r2SCAN shifted to the HSE06 gap run on orthorhombic NpKF4 [No. 65] finished: energy at which direct absorption first reaches 1 per micrometre = 4.31 eV, theoretical absorption onset relative to the band gap = 0.79 eV, energy at which direct absorption first reaches 10 per micrometre = 5.23 eV, direct absorption coefficient at 589 nm = 0.00 per μm, ideal solar cell efficiency η (thickness L = 0.5 μm, direct absorption) = 0.1 %
HSE06 run on Cs5NiAs2 [Cmcm] finished: theoretical direct gap Eg^dir = 0.93 eV